Calculations on ZrAg2TeO6 in R-3, #148 with r2SCAN meta-GGA yield a formation enthalpy of -1.60 eV atom⁻¹. Calculations on NbZrB4 in Pmma, #51 (superlattice period 2 + 2) with DFT (PBEsol) yield a formation enthalpy of -0.93 eV atom⁻¹. With MACE-MPA-0 (machine-learned potential), we obtain for AlPtFe in P6_3/mmc, #194 a formation enthalpy of -0.58 eV atom⁻¹. Calculations on Mn2CaK2Te4 in Cm, #8 with PET-OMat-S (machine-learned potential) yield a formation enthalpy of -0.84 eV atom⁻¹.